First-principles data

At the r2SCAN level, Ba$_3$Bi$_4$O$_{12}$ (space group No. 25) shows a unit cell volume of 312.0 Å³ and a number of formula units Z of 1.
At the r²SCAN+rVV10 level, BaICl (space group No. 129) shows a unit cell volume (6 atoms) of 210.4 Å³.